First-principles data

Q: What does DFT-PBEsol give for monoclinic Ca2Ag3In (Cm)?
A: The mean atomic volume is 23.2 Å^3/atom.

Q: What does r²SCAN with HSE06 band edges give for a Mg_i center in orthorhombic magnesium sulfate (Pnma) (remark: further charges may be stable)?
A: The zero-phonon line (ZPL) for hole capture at q = 0 is 4.06 eV, the Franck-Condon shift d_FC for capture of a hole by a center of charge 0 is 1.81 eV, the ⟨ħω⟩ (h⁺ capture, initial q = 0) is 68 meV, the lower bound on the Huang–Rhys factor S for hole capture in charge state 0 is 26.7, the classical hole capture barrier (q = 0) is 0.70 eV and the PL peak position for radiative hole capture by the 0 charge state is 2.25 eV.